Within r2SCAN, Gd₂Zn(SO₄)₂(TeO₃)₂(001) [#2] (Gd-terminated, with O beneath, from the bulk band edges) is found to have a valence band maximum below the vacuum level of 7.49 eV.

The (0001) surface of CaTi4(PO4)6 [R-3] (ending in Ti over 3 O, from the bulk band edges) was studied in HSE06, where its valence band maximum below the vacuum level equals 9.05 eV.

Within r²SCAN+U+rVV10, Ta₂VF₁₂(011) [#2] (F-terminated, with F and F beneath, from the bulk band edges) is found to have a valence band maximum below the vacuum level of 6.22 eV.

A sheet of LaOAt was studied in r2SCAN, where its valence band maximum below the vacuum level equals 6.26 eV.

Within HSE06, lead zirconate(0001) [#148] (Pb-terminated, with 3 O beneath, from the bulk band edges) is found to have a valence band maximum below the vacuum level of 5.12 eV.

Within HSE06, ordered Mg₀.₅Cd₀.₅SiAs₂(001) [#82] (terminated by half a plane of As, with MgSi beneath, from the bulk band edges) is found to have a valence band maximum below the vacuum level of 5.73 eV.

C₁₃H₁₄Cl₂N₂Pb(011) [#11] (Cl-terminated, with PbH, H, C, CH, H, NCl, C₂N and CH beneath, from the bulk band edges) was studied in HSE06, where its valence band maximum below the vacuum level equals 6.79 eV.

Within HSE06@PBE, MgHf₂O₅(001) [#63] (slab thickness = 5.2 Å) is found to have a valence band maximum below the vacuum level of 6.69 eV.